* L10 AuPd (P4/mmm): DFT-PBE (remark: doubtful) density of states within about 0.4 eV of the Fermi energy 0.694 states/eV per atom
* Sc2SN (P4/mmm): rSCAN (remark: doubtful) density of states within about 0.4 eV of the Fermi energy 0.256 states/eV per atom
* antiperovskite InSc3C (Pm-3m): vdW-DF2 (remark: doubtful: the average over energy may be far from the value at the Fermi level itself, and can even change the other way) density of states within about 0.4 eV of the Fermi energy 0.356 states/eV per atom
* AlTiSc6N8 (Fm-3m): LAK density of states within about 0.4 eV of the Fermi energy 0.137 states/eV per atom
* WTa (P4/mmm), superlattice period 3 + 3: DFT-PBEsol density of states within about 0.4 eV of the Fermi energy 0.658 states/eV per atom, direction-averaged Drude plasma frequency 7.013 eV, ωp (basal plane) 7.397 eV, ħω_p,c 6.175 eV, directionally averaged resistivity–mean free path product 7.031 10⁻¹⁶ Ω m², resistivity–mean free path product in the basal plane 6.262 10⁻¹⁶ Ω m²
* MoTaS4 (P-6m2), Re-on-Mo substitution, -1.2% (0001) epitaxial strain, dopant fraction 1/4: PBE+D3(BJ) density of states within about 0.4 eV of the Fermi energy 0.407 states/eV per atom
* Ga4PAsBiSb (Cm), 1 + 1 superlattice: DFT-PBEsol density of states within about 0.4 eV of the Fermi energy 0.094 states/eV per atom
* pyrite-type platinum diantimonide: DFT (LDA) density of states within about 0.4 eV of the Fermi energy 0.179 states/eV per atom
* CsCl-type TiRu: revPBE density of states within about 0.4 eV of the Fermi energy 0.293 states/eV per atom
* Pd2As (P31m): r²SCAN+rVV10 density of states within about 0.4 eV of the Fermi energy 0.502 states/eV per atom
* GaAlNP (Pm): DFT-PBEsol density of states within about 0.4 eV of the Fermi energy 0.069 states/eV per atom
* In (R-3m): DFT-PBEsol (remark: doubtful) density of states within about 0.4 eV of the Fermi energy 0.429 states/eV per atom
* alpha-tungsten monoboride(110) surface, 4.4 Å thick: DFT-r2SCAN density of states within about 0.4 eV of the Fermi energy 0.412 states/eV per atom
* TiAl (P4/nmm), 2 + 2 superlattice: DFT-PBEsol density of states within about 0.4 eV of the Fermi energy 0.899 states/eV per atom, direction-averaged Drude plasma frequency 4.474 eV, ωp (basal plane) 4.515 eV, ħω_p,c 4.390 eV, directionally averaged resistivity–mean free path product 10.26 10⁻¹⁶ Ω m², resistivity–mean free path product in the basal plane 9.684 10⁻¹⁶ Ω m²
* Ag2Li (P-3m1): vdW-DF-cx density of states within about 0.4 eV of the Fermi energy 0.276 states/eV per atom
* PtSeTe (P3m1): DFT-r2SCAN density of states within about 0.4 eV of the Fermi energy 0.297 states/eV per atom